First-principles data

When an oxygen vacancy defect in MgZn₃O₄ (Pmn2₁, #31) (site 2a at 0 0.17 0.62) is calculated with r2SCAN with HSE06 band edges (remark: further charges may be stable), the emission width at 300 K (hole capture at charge 0) is 0.56 eV.